DFT results

crystal & symmetry & case & experiment & theory & result \\
\hline
Rb2WBr6 & No. 12 & - & - & r2SCAN+U+rVV10 & vibrational entropy (50 K) 106.2 J/(mol K); vibrational entropy (100 K) 218.7 J/(mol K); vibrational entropy (200 K) 358.2 J/(mol K); vibrational entropy (298 K) 444.6 J/(mol K); vibrational entropy (600 K) 599.4 J/(mol K); vibrational entropy (1000 K) 713.7 J/(mol K) \\
MgNiPd$_4$Ga$_2$ & P4/mmm & - & - & r²SCAN & energy above hull 47 meV/atom; cohesive energy 4.13 eV/atom; states at Fermi level 0.19 per eV per atom; unenhanced Sommerfeld coefficient 3.52 mJ/(mol K²); density 9.56 g/cm³ \\
MgSc$_7$Rh$_2$Ag$_6$ & I4mm & - & - & PBEsol+DMFT & electronic heat capacity coefficient γ 27.74 mJ/(mol K²) \\
W$_2$CoNiSi$_2$ & R$\bar{3}$m & - & - & PBEsol+DMFT & electronic heat capacity coefficient γ 11.640 mJ/(mol K²) \\
Hf$_3$Ir$_2$Zn$_3$ & P$\bar{6}$2m & - & - & r²SCAN & energy above hull 111 meV/atom; cohesive energy 5.30 eV/atom; states at Fermi level 0.49 per eV per atom; unenhanced Sommerfeld coefficient 9.12 mJ/(mol K²); density 13.02 g/cm³; formation energy with spin-orbit coupling -0.579 eV/atom \\
SrPdIn$_4$ & Cmcm & - & - & r²SCAN & isochoric heat capacity (50 K) 81.6 J/(mol K); isochoric heat capacity (100 K) 124.8 J/(mol K); isochoric heat capacity (200 K) 142.8 J/(mol K); isochoric heat capacity (298 K) 146.4 J/(mol K); isochoric heat capacity (600 K) 148.8 J/(mol K); isochoric heat capacity (1000 K) 149.4 J/(mol K) \\
Hf2NbCN2 & I4/mmm & - & - & PBEsol+DMFT & electronic heat capacity coefficient γ 4.374 mJ/(mol K²) \\
La$_3$VO$_5$(OH)$_3$ & P2$_1$/m & - & - & r2SCAN+U & vibrational entropy (50 K) 21 J/(mol K); vibrational entropy (100 K) 76 J/(mol K); vibrational entropy (200 K) 194 J/(mol K); vibrational entropy (298 K) 292 J/(mol K); vibrational entropy (600 K) 504 J/(mol K); vibrational entropy (1000 K) 675 J/(mol K) \\
Co$_5$Pd & P$\bar{3}$m1 & (10$\bar{1}$0) face, 4.4-Å-thick slab & - & PBEsol+DMFT & electronic heat capacity coefficient γ 207.42 mJ/(mol K²) \\
gold (Au) & I$\bar{4}$3d & - & Au (fcc, Fm-3m): heat capacity 25 J/(mol K) & r2SCAN, harmonic, at constant volume & harmonic heat capacity at 298 K by r2SCAN 24.6 J/(mol K) \\
Ti$_4$AuAg & P4/mmm & - & - & PBEsol+DMFT & electronic heat capacity coefficient γ 8.046 mJ/(mol K²) \\
ScCoGa & C2/m & - & - & r²SCAN & energy above hull 58 meV/atom; cohesive energy 4.32 eV/atom; states at Fermi level 0.46 per eV per atom; unenhanced Sommerfeld coefficient 3.21 mJ/(mol K²); density 6.06 g/cm³ \\
Cu$_3$GeO$_4$ & Pmn2$_1$ & (1 1 0) face, 8.3-Å-thick slab & - & PBEsol+DMFT & electronic heat capacity coefficient γ 6.968 mJ/(mol K²) \\
AgCdAlTe$_3$ & Cm & - & - & r2SCAN+rVV10 & vibrational entropy (50 K) 57.0 J/(mol K); vibrational entropy (100 K) 120.6 J/(mol K); vibrational entropy (200 K) 207.0 J/(mol K); vibrational entropy (298 K) 263.4 J/(mol K); vibrational entropy (600 K) 365.4 J/(mol K); vibrational entropy (1000 K) 441.0 J/(mol K) \\
Co$_{12}$Ni$_{17}$ & I$\bar{4}$3m & - & - & r²SCAN & energy above hull 82 meV/atom; cohesive energy 4.62 eV/atom; states at Fermi level 0.79 per eV per atom; unenhanced Sommerfeld coefficient 54.2 mJ/(mol K²); density 9.04 g/cm³ \\
RuCuAl$_2$ & Cmme & - & - & PBEsol+DMFT & electronic heat capacity coefficient γ 5.788 mJ/(mol K²) \\